Simulation summary

crystal & space group & theory & result \\
\hline
YScO3 & R32 & r2SCAN & cell volume (hexagonal axes, 30 atoms) 392.1 Å³ \\
cubic strontium stannate & - & PBEsol & conventional cell volume 66.69 Å³; number of atoms in the cell 5 \\
PuGa$_{2}$ & P6/mmm & PBEsol & volume of the unit cell (Z = 1) 58.06 Å³; volume per atom 19.35 Å³ \\
LiCo$_{2}$GaS$_{4}$ & I-42m & PBEsol & cell volume V 281.6 Å³; number of formula units Z 2 \\